* MnW3 (Cmmm, #65): PBEsol cell volume V (8 atoms) 116.8 Å³
* KTlZnCl4 (P21/m): r2SCAN+rVV10 cell volume V (14 atoms) 385.6 Å³
* FeCoNi2 (P-3m1): AM05 unit-cell volume 41.96 Å³, number of atoms in the cell 4
* Sb2Te3 (R-3m, #166): PET-MAD-S 1.6+D3(BJ) (machine-learned potential) conventional cell volume (hexagonal axes) 493.3 Å³, number of formula units Z 3